Computed values

Formula, Symmetry, Functional, Remark, Result
Sc₂₄MnSe₂₄S₂₃, P1, r2SCAN meta-GGA, the magnetic order is undecided, highest magnetic moment on any atom 4.15 μB; μ_0M_s 0.04 T; ferromagnetic stabilization energy relative to the lowest competing magnetic order -1 meV per magnetic atom
ZrYTe₂, R-3m, r2SCAN meta-GGA, -, highest magnetic moment on any atom 0.79 μB; μ_0M_s 0.00 T; Fermi-level spin polarization magnitude 0.00 %; ferromagnetic stabilization energy relative to the lowest competing magnetic order -56 meV per magnetic atom
AlMoO2(OH)2, P21, r2SCAN+U, -, highest magnetic moment on any atom 1.71 μB; μ_0M_s 0.00 T; ferromagnetic stabilization energy relative to the lowest competing magnetic order -22 meV per magnetic atom
NiZnGeO₄, Pnma, r2SCAN+U, the magnetic order is undecided, highest magnetic moment on any atom 1.70 μB; μ_0M_s 0.31 T; ferromagnetic stabilization energy relative to the lowest competing magnetic order -1 meV per magnetic atom